Simulation summary

compound; space group; method; remark; formation energy [eV per atom]
hexagonal ZrNbRuN3; P6_322; DFT (PBEsol); -; -0.80
In5N2PSbAs; Cm; optB86b-vdW; doubtful: it includes the strain energy of another functional's geometry; 0.06
monoclinic K2Cd2STeSe; Cm; DFT (LDA); doubtful: it includes the strain energy of another functional's geometry; -0.83
rhombohedral Ca3Au4In; R-3m; DFT (r2SCAN); -; -0.74
Ni2CuSn; Pmmn; MS1; -; -0.16
orthorhombic Ca4Zn3Si; Pmm2; DFT (r2SCAN); -; -0.34
Ti3CrAl2; Cmmm; DFT (r2SCAN); -; -0.29
orthorhombic SrSbF5; Pbcm; r2SCAN+rVV10; -; -3.31